DFT results

We ran r²SCAN on CaFe₃Sn₄ [Fmmm] and found that its density is 7.12 g/cm³, its energy above competing phases is 119 meV/atom, its cohesive energy is 3.73 eV/atom and its states at Fermi level is 0.24 per eV per atom. When Hf₄PdPt₃ [Pm] is calculated with r²SCAN, the energy of formation is -1.09 eV per atom. When GaRhSe₃ [R3m] is calculated with HSE06, the calculated band gap is 1.38 eV. We ran r²SCAN on HfZr₂Al [P4/mmm] and found that its mean Bader basin volume (Hf) is 21.1 Å³, its mean Bader basin volume (Zr) is 19.1 Å³ and its mean Bader basin volume (Al) is 23.4 Å³. When Sr₃Cu₂Fe₂O₅Se₂ [I4/mmm] is calculated with r2SCAN shifted to the HSE06 gap, the refractive index at 589 nm (across c) is 2.59 and the refractive index at 589 nm (along c) is 2.63. When YSe2 [P21/c] is calculated with r²SCAN, the bulk over shear modulus is 1.78, the longitudinal sound speed is 4.70 km/s, the transverse sound speed is 2.67 km/s, the mean sound speed is 2.96 km/s, the Debye temperature is 309 K and the minimum lattice thermal conductivity is 0.69 W/(m K). When YCuSnSe₃ [P2₁/m] (at 300 K) is calculated with r²SCAN, the cubic forces at classical thermal displacements percent of harmonic is 25, the four phonon percent of heat carrying phonons scattering is 10 and the tunnelling percent of conductivity is 14. We ran r²SCAN on Nb12MoO33 [P1] and found that its electron Frohlich coupling is 2.31, its electron polaron binding is 195 meV and its mean longitudinal polar phonon is 81 meV. We ran DD-RSH-CAM on the V_O defect in PdTiO₄ [I4₁md] (site 8b at 0 0.3 0.5) (remark: further charges may be stable) and found that its transition level above valence band (+1/0) is 1.76 eV and its transition level below conduction band (+1/0) is 0.82 eV. We ran r2SCAN+rVV10 on Zn₂SiTe₄ [I4̄2m] and found that its mean on site force constant (Zn) is 86 N/m, its mean on site force constant (Si) is 184 N/m and its mean on site force constant (Te) is 117 N/m. We ran r2SCAN+U on NaLiNi(PO4)F [P21/c] (at 300 K) and found that its median free path (heat carriers) is 16 nm, its median speed (heat carriers) is 3.3 km/s and its median lifetime (heat carriers) is 4.4 ps. We ran r2SCAN+rVV10 on NaLiReBr₆ [P3̄1c] and found that its largest spin moment within a sphere is 1.96 μB.